Computed values

At the r2SCAN+rVV10 level, the calcium indium antimonide Ca₅In₂Sb₆ [Pbam] (at 600 K) shows a lattice thermal conductivity (a) of 0.62 W/(m K), a lattice thermal conductivity (b) of 0.65 W/(m K) and a lattice thermal conductivity (c) of 1.0 W/(m K).
According to r2SCAN+rVV10, the hafnium tin sulfide HfSnS₄ [P2/m] (at 600 K) has a lattice thermal conductivity (a) of 2.3 W/(m K), a lattice thermal conductivity (b) of 4.0 W/(m K) and a lattice thermal conductivity (c) of 0.67 W/(m K).
At the r2SCAN+rVV10 level, In2TeSe2 [I41md] (at 300 K) shows a lattice thermal conductivity of 1.3 W/(m K), an isotopically pure lattice thermal conductivity of 1.3 W/(m K), a lattice thermal conductivity in 100 nm grains of 0.79 W/(m K), a lattice thermal diffusivity of 1.1 mm²/s, an isochoric heat capacity of 1.18 MJ/(m³ K) and a heat capacity weighted anharmonic linewidth percent of frequency of 2.0.
According to r2SCAN meta-GGA, the scandium osmium chloride Sc₄OsCl₄ [C2/c] (at 300 K) has a lattice thermal conductivity of 2.8 W/(m K), an isotopically pure lattice thermal conductivity of 2.8 W/(m K), a lattice thermal conductivity in 100 nm grains of 2.1 W/(m K), a lattice thermal diffusivity of 1.6 mm²/s, an isochoric heat capacity of 1.76 MJ/(m³ K) and a heat capacity weighted anharmonic linewidth percent of frequency of 1.9.